First-principles data

DFT-HSE06 run on monoclinic K₃Ta₂AsS₁₁ (010) surface (space group Cc), S-terminated, with 2 K beneath, from the bulk band edges finished: surface electron affinity = 2.64 eV
DFT-HSE06 run on orthorhombic aluminum tin oxide (Al₄SnO₇) (space group Pmn2₁), (100) face, terminated by a half-occupied layer of SnO, with AlO beneath, from the bulk band edges finished: surface electron affinity = 2.08 eV
DFT-r2SCAN run on monoclinic Ca₇NbSi₂N₉ (010) surface (space group P2₁/m), Ca-terminated, with 2 Ca beneath, from the bulk band edges finished: surface electron affinity = 0.33 eV
DFT-HSE06 run on MgIn2SnAs4 (space group I-42m), (101) surface, ending in half a plane of Mg over As, from the bulk band edges finished: surface electron affinity = 4.22 eV
DFT-HSE06 run on triclinic Cs₂Li₂GeO₄ (010) surface (space group P-1), CsO-terminated, with Li beneath, from the bulk band edges finished: surface electron affinity = -1.17 eV
DFT-HSE06 run on double perovskite La₂MgPtO₆ (001) surface, terminated by a half-occupied layer of La₂O₂, with 2 O beneath, from the bulk band edges finished: surface electron affinity = 0.58 eV
DFT-r2SCAN run on orthorhombic Al₂GeO₅ (101) surface (space group Pnnm), O-terminated, with O and AlGe beneath, from the bulk band edges finished: surface electron affinity = 3.48 eV
DFT-r2SCAN run on sodalite-type Mg₄P₆N₁₂S (211) surface, terminated by a half-occupied layer of N, with 2 P beneath, from the bulk band edges finished: surface electron affinity = 1.81 eV
DFT-r2SCAN run on SiO2 (space group P21/c), (001) surface, ending in O over SiO, from the bulk band edges finished: surface electron affinity = 1.32 eV [measured: SiO2 (amorphous): surface electron affinity = 0.9 eV (300 K, approximate)]
DFT-HSE06 run on tetragonal Ba₂Mn₂OSe₂F₂ (101) surface (space group I4/mmm), terminated by a half-occupied layer of Se, with F beneath, from the bulk band edges finished: surface electron affinity = 2.07 eV
DFT-HSE06 run on monoclinic CoAl₄B₂O₁₀ (100) surface (space group P2₁/c), terminated by a half-occupied layer of Co, with O beneath, from the bulk band edges finished: surface electron affinity = 1.32 eV
vdW-DF2 run on K2VBr6 (space group C2/m), (001) surface, 11.8 Å film finished: surface electron affinity = 5.65 eV
DFT-r2SCAN run on CaInAlS4 (space group Cmcm), (010) surface, ending in 2 S over InAl, from the bulk band edges finished: surface electron affinity = 5.10 eV
DFT-HSE06 run on LaBN2 (space group P-1), (010) surface, ending in N over N and La2B2N, from the bulk band edges finished: surface electron affinity = 1.84 eV
r2SCAN+rVV10 run on trigonal calcium magnesium antimonide (CaMg₂Sb₂) (space group P-3m1), (10-11) face, Mg-terminated, with Sb beneath, from the bulk band edges finished: surface electron affinity = 2.71 eV
HISS run on B2PAs (space group I-42d), (110) surface, 8.2 Å film finished: surface electron affinity = 4.58 eV
DFT-r2SCAN run on cubic thallium rhenium chloride (Tl₂ReCl₆) (space group Fm-3m), (111) face, 5.6 Å thick layer (remark: not the ground state) finished: surface electron affinity = 4.48 eV
DFT-r2SCAN run on delta-yttrium sesquisulfide (10-2) surface, S-terminated, with S and 2 S beneath, from the bulk band edges finished: surface electron affinity = 4.59 eV
r2SCAN+rVV10 run on trigonal Zn₅Te₄Se (11-20) surface (space group P3m1), Zn₅Te₄Se-terminated, with Zn₅Te₄Se beneath, from the bulk band edges finished: surface electron affinity = 4.19 eV
r2SCAN+rVV10 run on Ca2MgSb2 (space group Cmc21), (100) surface, ending in Ca2MgSb2 over Ca2MgSb2, from the bulk band edges finished: surface electron affinity = 3.26 eV
DFT-HSE06 run on mikasaite (ferric sulphate), (0001) face, Fe-terminated, with 3 O beneath, from the bulk band edges finished: surface electron affinity = 5.43 eV
r2SCAN+rVV10 run on monoclinic C₁₂H₈AgN₂O₄ (010) surface (space group P2₁/c), terminated by H (out of CH), with N, a half-occupied layer of C, O (out of CO), H, a half-occupied layer of C, C (out of CO), a half-occupied layer of C, C, C (out of CH) and H beneath, from the bulk band edges finished: surface electron affinity = 5.68 eV
DFT-r2SCAN run on triclinic gallium aluminum oxide (Ga₃AlO₆) (space group P-1), (011) face, Ga-terminated, with O beneath, from the bulk band edges finished: surface electron affinity = 4.72 eV
DFT-r2SCAN run on Y2As4O9 (space group P-1), (010) surface, ending in O over Y, from the bulk band edges finished: surface electron affinity = 2.41 eV